Computed values

r2SCAN meta-GGA predicts that AgZnIrF$_{6}$ (space group P$\bar{3}$1c) (absolute temperature 300 K) has an intragranular κ$_{lat}$ along the a axis (grain size 100 nm) of 1.7 W/(m·K), a κ$_{L}$ along b in a single 100 nm grain of 1.7 W/(m·K) and an intragranular κ$_{lat}$ along the c axis (grain size 100 nm) of 0.75 W/(m·K).
r2SCAN meta-GGA predicts that SrTb2O4 (space group Pnma) (at 600 K) has an intragranular κ$_{lat}$ along the a axis (grain size 100 nm) of 1.4 W/(m·K), a κ$_{L}$ along b in a single 100 nm grain of 2.8 W/(m·K) and an intragranular κ$_{lat}$ along the c axis (grain size 100 nm) of 1.3 W/(m·K).